Simulation summary

Ca2MgWO6 [P21/c], at 600 K by DFT (r2SCAN) => lattice thermal conductivity (a) 2.8 W/(m K), lattice thermal conductivity (b) 2.6 W/(m K), lattice thermal conductivity (c) 2.9 W/(m K)
LaFe2Co11 [P4/mbm] by DFT (r2SCAN) => largest atomic moment 2.94 μB, magnetisation 1.59 T, size of the spin polarisation at Fermi level 76 %, lead of parallel spins over the best other order 92 meV per magnetic atom
CeSiO4 [I41/amd], self-trapped electron by DFT (r2SCAN) => trapping energy 0.44 eV, level below conduction band 0.95 eV, distortion energy 0.51 eV, hopping barrier 0.12 eV
orthorhombic Mn2Fe4Ge2C [Fmmm] by DFT (r2SCAN) => field gradient Vzz (Mn) -9.31 ×10²¹ V/m², field gradient's asymmetry (Mn) 0.20, quadrupole coupling size (Mn) 74.3 MHz, highest NQR line (Mn) 22.1 MHz, field gradient Vzz (Ge) -3.70 ×10²¹ V/m², field gradient's asymmetry (Ge) 0.62
monoclinic RbCu2Sc3Te6 [C2/m] by r2SCAN+rVV10 => electron density of states mass 1.6 m_e, effective density of conduction states at 300 K 5e+19 per cm³, distance to the next conduction band 0.44 eV, hole mass 0.27 m_e, hole density of states mass 0.37 m_e, effective density of valence states at 300 K 5.7e+18 per cm³
monoclinic Hf2TiC2 [C2/m] by DFT (r2SCAN) => bulk modulus 187 GPa
orthorhombic ZrRhZn [Cmcm] by DFT (r2SCAN) => colour CIELAB (L*) 73, colour CIELAB (a*) 5, colour CIELAB (b*) 0.00, colour CIELAB (C*) 5
3R-MoSeS [R3m], vacancy on the Se sublattice (VSe) by r2SCAN+rVV10 with HSE06 band edges => zero phonon line (hole capture at charge -1) 0.74 eV, relaxation energy (hole capture at charge -1) 0.09 eV, mean phonon energy (hole capture at charge -1) 24 meV, lower bound on the Huang Rhys factor (hole capture at charge -1) 3.5, classical barrier to nonradiative capture (hole capture at charge -1) 1.24 eV, emission peak if radiative (hole capture at charge -1) 0.66 eV
trigonal KPbGaF6 [P312] by DFT (r2SCAN) => field gradient Vzz (K) 0.07 ×10²¹ V/m², field gradient's asymmetry (K) 0.00, quadrupole coupling size (K) 0.102 MHz, highest NQR line (K) 0.051 MHz, field gradient Vzz (Pb) 18.8 ×10²¹ V/m², field gradient's asymmetry (Pb) 0.00
KLi2AsO4 [I-42m] by DFT (r2SCAN) => electrons per atom (filled shells, K 3p) 5.9, band centre from the valence band top (filled shells, K 3p) -10.44 eV, electrons per atom (filled shells, As 4s) 0.5, band centre from the valence band top (filled shells, As 4s) -7.27 eV, electrons per atom (filled shells, As 4p) 1.2, band centre from the valence band top (filled shells, As 4p) -3.82 eV
triclinic Ni2TeS2 [P-1] by r2SCAN+rVV10 => largest atomic moment 0.37 μB, magnetisation 0.03 T, size of the spin polarisation at Fermi level 41 %
orthorhombic B3AsO6 [P212121] by DFT (r2SCAN) => shear modulus 10 GPa, Young's modulus 21 GPa
Fm-3m LaP(100)/F-43m LiAlGe(100) interface by r2SCAN+rVV10 with HSE06 band edges => valence offset (film less substrate) -0.65 eV, conduction offset (film less substrate) -0.90 eV
Y2Bi2As2Se3 [P-3m1] by r2SCAN+D4 => magnetic moment 0.00 μB/atom
orthorhombic InSi2P [Pmn21] by r2SCAN+rVV10 => bulk modulus 82 GPa
alpha-BaZr(PO4)2, hole carriers by HSE06 + SOC => Seebeck coefficient at 900 K (doping 1e+18 per cm³) 832 μV/K, Seebeck coefficient at 900 K (doping 1e+19 per cm³) 633 μV/K, Seebeck coefficient at 900 K (doping 1e+20 per cm³) 435 μV/K, Seebeck coefficient at 900 K (doping 1e+21 per cm³) 239 μV/K